Simulation summary

r2SCAN+rVV10 shifted to the HSE06 gap predicts that demicheleite-(I) (bismuth sulfoiodide) has a long-wavelength index of refraction of 3.00, an ε∞ of 8.98, a refractive index n (λ = 589 nm) of 3.42, a zero-frequency electronic birefringence Δn(0) of 0.373, an optical anisotropy Δn (589 nm) of 0.553 and an E_onset (direct absorption, α = 1/μm) of 2.51 eV.
r2SCAN+rVV10 gives Rb5CuO2Te (space group P4/mmm) (at 300 K) a median mean free path of heat-carrying phonons of 16 nm, a v_median of heat-carrying phonons of 1.4 km/s and a median heat-carrier lifetime of 9.5 ps.
r2SCAN+rVV10 predicts that CsAcSnSe3 (space group P21/m) has a Sn–Se nearest-neighbor distance of 2.64 Å, an Ac–Se nearest-neighbor distance of 3.06 Å and a Cs–Se nearest-neighbor distance of 3.62 Å.
DFT (r2SCAN) gives Sc3Se4 (space group C2/m) a Drude plasma energy of 3.1 eV, a root-mean-square Fermi velocity of 0.49 ×10⁶ m/s, a ħω_ln of 19 meV, an Allen–Dynes root-mean-square phonon frequency ω2 of 22 meV, an electron-phonon coupling constant λ times mean square phonon energy of 130 meV² and an energy below which phonons contribute 50% of the EPC constant λ of 21 meV.
DFT (r2SCAN) predicts that SiB4O8 (space group C2) has a bulk modulus B0 of 151 GPa.
MACE-MPA-0 (machine-learned potential) predicts that Vac_Ba^0 in BaMgPdZn (space group R3m) (32-atom simulation cell, with respect to the elemental phases) has a formation energy E_f of 2.04 eV.
hybrid DFT (HSE06) gives Ta2Nb3Ti2 (space group R-3m) an atomic volume of 17.7 A^3/atom.
Boltzmann equation in r2SCAN predicts that AlF3 (space group P4/nmm) has a fractional contribution of intermode tunnelling to κph at T = 300 K from the phonon Boltzmann equation in r2SCAN of 30.00 % and a mean phonon Γ/ω (r2SCAN, 300 K) of 2.0 %.
PBEsol+DMFT gives Hf2NbFe4Ge4 (space group Immm) a largest long-lived d-shell local moment in the paramagnetic state of 0.598 μB, a max. instantaneous d moment of 1.820 μB and a quasiparticle mass enhancement of 1.627.
DFT (r2SCAN) gives SmAsS (space group Pnma) an ε2 at 0.5 eV excluding the intraband (Drude) term of 17, an ε2 at 0.75 eV excluding the intraband (Drude) term of 18, an ε2 at 1 eV excluding the intraband (Drude) term of 18, an ε2 at 1.25 eV excluding the intraband (Drude) term of 15, an ε2 at 1.5 eV excluding the intraband (Drude) term of 14 and an ε2 at 2 eV excluding the intraband (Drude) term of 18.
DFT (r2SCAN) gives ZrCu4ZnAl2 (space group R-3m) a Bader volume averaged over Zr sites of 14.4 Å^3, a Bader volume averaged over Cu sites of 16.9 Å^3, a Bader volume averaged over Zn sites of 12.3 Å^3 and a Bader volume averaged over Al sites of 9.1 Å^3.
DFT (r2SCAN) predicts that ZrCrP (space group I4/mmm) has a plasma energy of 3.17 eV, an rms band velocity at the Fermi level of 3.11 ×10⁵ m/s, a λ × ρ0 of 16.7 ×10⁻¹⁶ Ω m², a min. plasma freq. of 2.91 eV, a largest principal value of ωp of 3.29 eV and a ρλ product along the best axis of 15.5 ×10⁻¹⁶ Ω m².